r2SCAN meta-GGA gives Nowotny–Juza LiCdAs (evaluated at temperature T = 300 K) a frequency below which phonons contribute 50% of κ$_L$ in 100 nm grains of 49 1/cm and a frequency below which phonons contribute 90% of κ$_L$ in 100 nm grains of 74 1/cm. r²SCAN+rVV10 gives Sr3Bi2Te2S4 in R-3m (at 600 K) a frequency below which phonons contribute 50% of κ$_L$ in 100 nm grains of 42 1/cm and a frequency below which phonons contribute 90% of κ$_L$ in 100 nm grains of 120 1/cm. r2SCAN meta-GGA gives BaCuV2O7 in Pnma (at 300 K) a frequency below which phonons contribute 50% of κ$_L$ in 100 nm grains of 64 1/cm and a frequency below which phonons contribute 90% of κ$_L$ in 100 nm grains of 309 1/cm. r2SCAN meta-GGA gives copper(II) oxide (CuO) in I4/m (evaluated at temperature T = 300 K) a frequency below which phonons contribute 50% of κ$_L$ in 100 nm grains of 101 1/cm and a frequency below which phonons contribute 90% of κ$_L$ in 100 nm grains of 242 1/cm. r2SCAN meta-GGA predicts that LaCuTeS in P2$_1$/c (evaluated at temperature T = 600 K) has a frequency below which phonons contribute 50% of κ$_L$ in 100 nm grains of 41 1/cm and a frequency below which phonons contribute 90% of κ$_L$ in 100 nm grains of 113 1/cm. r2SCAN meta-GGA predicts that PdS2O7 in P21/c (at 300 K) has a frequency below which phonons contribute 90% of κ$_L$ in 100 nm grains of 110 1/cm. r²SCAN+rVV10 predicts that r-BS in R-3m (at 600 K) has a frequency below which phonons contribute 50% of κ$_L$ in 100 nm grains of 190 1/cm and a frequency below which phonons contribute 90% of κ$_L$ in 100 nm grains of 327 1/cm. r²SCAN+U predicts that Co$_5$AlO$_8$ in R-3m (evaluated at temperature T = 600 K) has a frequency below which phonons contribute 50% of κ$_L$ in 100 nm grains of 131 1/cm and a frequency below which phonons contribute 90% of κ$_L$ in 100 nm grains of 324 1/cm. r2SCAN meta-GGA gives Sr$_2$InGaO$_5$ in Cmc2$_1$ (evaluated at temperature T = 300 K) a frequency below which phonons contribute 50% of κ$_L$ in 100 nm grains of 93 1/cm and a frequency below which phonons contribute 90% of κ$_L$ in 100 nm grains of 210 1/cm. r²SCAN+rVV10 predicts that Ag2HgSnTe3S in Cm (at 300 K) has a frequency below which phonons contribute 50% of κ$_L$ in 100 nm grains of 19 1/cm and a frequency below which phonons contribute 90% of κ$_L$ in 100 nm grains of 70 1/cm. r2SCAN meta-GGA gives La$_2$PN in P2/c (evaluated at temperature T = 600 K) a frequency below which phonons contribute 50% of κ$_L$ in 100 nm grains of 50 1/cm and a frequency below which phonons contribute 90% of κ$_L$ in 100 nm grains of 147 1/cm. r2SCAN meta-GGA gives SrMn$_2$As$_2$ in I4/mmm (evaluated at temperature T = 300 K) a frequency below which phonons contribute 50% of κ$_L$ in 100 nm grains of 69 1/cm and a frequency below which phonons contribute 90% of κ$_L$ in 100 nm grains of 196 1/cm.